{"compound": "Zn3LiK2F12", "space_group": "R-3m", "method": "DFT (r2SCAN)", "unit cell volume (hexagonal axes, 54 atoms) [Å³]": 763.0, "volume per atom [Å³]": 14.13}
{"compound": "TaIr", "space_group": "Pmma", "method": "DFT (r2SCAN)", "volume of the unit cell (Z = 6) [Å³]": 190.2}
{"compound": "Ga2CoZr6", "space_group": "P-62m", "method": "MACE-MPA-0 (machine-learned potential)", "cell volume [Å³]": 177.9, "number of formula units Z": 1}
{"compound": "ZnGaInO4", "space_group": "Cm", "method": "DFT (LDA)", "volume of the conventional unit cell [Å³]": 159.2, "number of formula units Z": 2}
{"compound": "ordered W1.5Mo1.5Pt", "space_group": "P-4m2", "method": "DFT (r2SCAN)", "unit-cell volume (8 atoms) [Å³]": 124.3}
{"compound": "BiSbO3", "space_group": "R-3", "method": "r²SCAN+rVV10", "cell volume (hexagonal axes) [Å³]": 468.6, "number of formula units Z": 6}
{"compound": "ErWB4", "space_group": "Pbam", "method": "DFT (r2SCAN)", "unit cell volume [Å³]": 500.6, "number of formula units Z": 8}
{"compound": "baddeleyite-type NbNO", "space_group": "P21/c", "method": "DFT (PBEsol)", "unit-cell volume [Å³]": 126.5, "number of atoms in the cell": 12}
{"compound": "InRhNbLi", "space_group": "F-43m", "method": "DFT (r2SCAN)", "unit-cell volume (16 atoms) [Å³]": 251.8}
{"compound": "LiNaCO3", "space_group": "C2/m", "method": "DFT (PBEsol)", "cell volume V [Å³]": 259.8, "number of formula units Z": 4}
{"compound": "V4WZr", "space_group": "F-43m", "method": "DFT (r2SCAN)", "cell volume V [Å³]": 364.1, "number of atoms in the cell": 24, "volume per atom [Å³]": 15.17}
{"compound": "HfZr2N4", "space_group": "Pnma", "method": "DFT (r2SCAN)", "unit-cell volume (Z = 4) [Å³]": 354.8}
{"compound": "Ga3Zn3Rb2As6", "space_group": "R32", "method": "DFT (PBEsol)", "unit cell volume (hexagonal axes) [Å³]": 1027, "number of atoms in the cell": 42, "volume per atom [Å³]": 24.45}
{"compound": "Al7RhTi4", "space_group": "Pmmm", "method": "PET-OMat-S (machine-learned potential)", "unit cell volume [Å³]": 188.0, "number of atoms in the cell": 12}
{"compound": "CuS", "space_group": "R-3m", "method": "r²SCAN+rVV10", "unit-cell volume (hexagonal axes, 24 atoms) [Å³]": 397.9, "volume per atom [Å³]": 16.58}
{"compound": "MoTa", "space_group": "Pm-3m", "method": "DFT (PBEsol)", "volume of the conventional unit cell (Z = 1) [Å³]": 32.57, "volume per atom [Å³]": 16.29}